DFT results

Crystal & Space group & Case & measured & Functional & Energy of formation [eV/atom] \\
\hline
LiHgAsO4 & I-4 & - & - & r2SCAN & -1.34 \\
Sc2Ni6Be11 & R-3m, no. 166 & spin polarization neglected & - & r2SCAN & -0.33 \\
Sr4As2BrCl & P2/m & - & - & r²SCAN+rVV10 & -1.92 \\
CaCuH3 & Pm-3m, no. 221 & - & - & PBE & -0.29 \\
MoSi3C4 & P3m1, no. 156 & - & - & LDA & 0.02 \\
Tl5Tm2Bi3Te10 & C2/m & - & - & r²SCAN+rVV10 & -0.69 \\
VW4C4N & P3m1 & - & - & r2SCAN & -0.36 \\
Ni9H & P-3m1, no. 164 & - & - & r2SCAN & 0.01 \\
rock-salt LaTe & Fm-3m & - & formation enthalpy -279.2 kJ/mol (298 K, Knudsen effusion mass spectrometry) & AM05 & -1.59 \\
KPt3RhO8 & R-3m, no. 166 & - & - & r2SCAN & -0.88 \\
HfZrCN & P3m1 & - & - & PBEsol & -1.30 \\
SrMnOF4 & P21/m, no. 11 & - & - & r²SCAN+U & -3.09 \\